Computed values

Formula	Symmetry	Theory	Result
potassium platinum phosphide K2Pt8P	Amm2	GGA-PBEsol	cell volume (Z = 2) 398.2 Å³
Cd2Si2Sb3As	C2	GGA-PBEsol	unit cell volume 451.7 Å³; number of formula units Z 2
HfZr2MoN4	Pmmm	GGA-PBEsol	unit-cell volume (8 atoms) 89.70 Å³
HfP	P63/mmc	r2SCAN+rVV10	volume of the conventional unit cell (4 atoms) 73.00 Å³; volume per atom 18.25 Å³
samarium thallium selenide SmTlSe2	R-3m	HSE06 hybrid DFT	unit cell volume (hexagonal axes, Z = 3) 364.9 Å³
intermetallic YAu5	P6/mmm	HSE06 hybrid DFT	volume of the unit cell 122.3 Å³; number of atoms in the cell 6; volume per atom 20.39 Å³
Ca3SiSe	P3m1	r2SCAN meta-GGA	volume of the unit cell 143.4 Å³; number of formula units Z 1; volume per atom 28.69 Å³
Mg2Ge3S3Se2	R-3m	HSE06 hybrid DFT	unit cell volume (hexagonal axes, 30 atoms) 604.9 Å³
LiCu3ZnSi2S7	P1	HSE06 hybrid DFT	volume of the unit cell (14 atoms) 256.5 Å³
MgLa2RhO6	P21/c	GGA-PBEsol	cell volume 241.9 Å³; number of atoms in the cell 20; volume per atom 12.10 Å³
potassium iodide KI	Pm-3m	SCAN	unit cell volume 77.52 Å³; number of atoms in the cell 2
intermetallic Ta2MnFeRu4	I4/mmm	r2SCAN meta-GGA	unit cell volume (16 atoms) 233.8 Å³